Computed values

Q: What does BEEF-vdW give for EuF3 (Pnma)?
A: The spin moment of europium is 5.96 Bohr magnetons.